First-principles data

r2SCAN meta-GGA run on La2MoC2 (space group P42/mnm) finished: band centre from the Fermi level (filled shells, C 2p) = -3.09 eV
r2SCAN meta-GGA run on rhombohedral Lu6IrO12 (space group R-3), neutral V(Lu), Lu-rich conditions finished: formation energy = 13.39 eV
r²SCAN+U run on rhombohedral CeU4O10 (space group R-3m) finished: calculated band gap with spin-orbit coupling = 0.00 eV
HSE06 hybrid DFT run on CuGaGeS4 (space group I-4) finished: calculated least direct gap = 2.82 eV, density = 3.87 g/cm³, energy above competing phases = 18 meV/atom [observed: CuGaGeS4 (tetragonal): density = 3.88 g/cm³ (calculated from lattice parameters, X-ray)]
MACE-MPA-0 (machine-learned potential) run on trigonal MnTaNb (space group P3m1) finished: formation energy = 0.05 eV/atom
r2SCAN meta-GGA run on tetragonal Pt2PdAl (space group P4/mbm) finished: field gradient Vzz (Pd) = -7.07 ×10²¹ V/m², field gradient's asymmetry (Pd) = 0.00, quadrupole coupling size (Pd) = 113 MHz, highest NQR line (Pd) = 33.9 MHz, field gradient Vzz (Al) = 3.36 ×10²¹ V/m², field gradient's asymmetry (Al) = 0.31
r2SCAN meta-GGA run on orthorhombic Nb3SiC (space group Cmcm) finished: phonon energy below which half of the resistivity at 77 K lies = 20 meV
r2SCAN meta-GGA run on Cd3SeTe2 (space group Cc), I substituting for Se, 1 in 6 finished: lattice constant a = 7.939 Å, lattice constant b = 13.74 Å, lattice constant c = 7.925 Å, mean distance from the doped site to its 4 nearest neighbours = 3.079 Å, change in volume per atom = 2.992 %
r2SCAN meta-GGA run on tetragonal VFeRhIr (space group I-4m2) (remark: metallic, and in good metals electrons carry most of the heat) finished: bulk over shear modulus = 1.97, longitudinal sound speed = 5.70 km/s, transverse sound speed = 3.14 km/s, mean sound speed = 3.50 km/s, Debye temperature = 439 K, minimum lattice thermal conductivity = 1.2 W/(m K)
r²SCAN+rVV10 run on orthorhombic In3Te3I (space group Pnma) finished: calculated band gap = 1.60 eV
GGA-PBEsol run on cubic Ra2MgSeO6 (space group Fm-3m) finished: volume = 13.2 Å³/atom
r2SCAN meta-GGA run on cubic Sc2OsPt (space group Fm-3m) finished: interband ε2 (3 eV) = 9.4, interband ε2 (5 eV) = 14
r2SCAN meta-GGA run on tetragonal Ag2SO4 (space group I-42m) finished: powder d = 0.46 pm/V, largest d with pump and harmonic polarised alike = 0.62 pm/V, Miller ratio = 0.048 pm/V
r²SCAN+rVV10 run on hexagonal ThIr5(0001)/rhombohedral Bi(0001) stack finished: work of separation = 2.57 J/m², shortest distance across = 2.68 Å, contact potential = 1.40 eV
GGA-PBEsol run on monoclinic Bi2Te2O7 (space group C2/m), -1% [100] uniaxial strain finished: energy relative to the unstrained cell = 0.563 meV/atom, uniaxial stress, positive in tension = -1.098 GPa
r²SCAN+U run on orthorhombic FeAl2O4 (space group Imma) finished: bulk modulus = 215 GPa [observed: FeAl2O4 (hercynite spinel): bulk modulus = 210.3 GPa (adiabatic)]